DFT results

Compound  Symmetry  Theory  Result
HfZrO4  Cmmm  rev-vdW-DF2  cell volume V 151.5 Å³; number of atoms in the cell 12
orthorhombic InB₃AsBi₃  Amm2, orthorhombic  HSE06  cell volume (16 atoms) 359.2 Å³; volume per atom 22.45 Å³
monoclinic YSeS  P2₁/c, monoclinic  r2SCAN  cell volume V 259.7 Å³; number of atoms in the cell 12
orthorhombic distrontium germanide  Pnma, orthorhombic  HSE06  cell volume (Z = 4) 407.2 Å³
monoclinic W₃Mo₂  C2/m, monoclinic  PET-OMat-S (machine-learned potential)  cell volume 160.2 Å³; number of atoms in the cell 10
tetragonal HfRuPtSi₂  I4̄m2, tetragonal  PBEsol  unit-cell volume (Z = 2) 152.1 Å³
SrAl2P2  P63/mmc  HSE06  cell volume V 226.7 Å³; number of atoms in the cell 10
trigonal Nb₁₀Sn₇  P3̄1m, trigonal  r2SCAN  cell volume (Z = 1) 333.7 Å³